F11Hf3 (C2, monoclinic)
functional: r²SCAN
conventional cell volume: 710.1 Å³
number of atoms in the cell: 56
volume per atom: 12.68 Å³

LiNbPt2 (P4/mmm, tetragonal)
functional: r²SCAN
unit-cell volume: 57.80 Å³
number of atoms in the cell: 4

O5TaV (I4mm, tetragonal)
functional: PBEsol+U
unit cell volume (14 atoms): 237.8 Å³
volume per atom: 16.99 Å³

Al4As4CdS (R3m, rhombohedral)
functional: SevenNet-l3i5 (machine-learned potential)
cell volume (hexagonal axes): 719.3 Å³
number of atoms in the cell: 30

CdPd2V (P4/mmm, tetragonal)
functional: mBEEF
cell volume V (Z = 1): 61.25 Å³
volume per atom: 15.31 Å³

STe3Zn4 (I-42m, tetragonal)
functional: r²SCAN
unit cell volume: 416.7 Å³
number of formula units Z: 2

BaK2Mo2O8 (R-3m, rhombohedral)
functional: r²SCAN
unit cell volume (hexagonal axes, 39 atoms): 667.3 Å³

B2BeIr5Mg2 (P4/mbm, tetragonal)
functional: r²SCAN
cell volume: 244.2 Å³
number of formula units Z: 2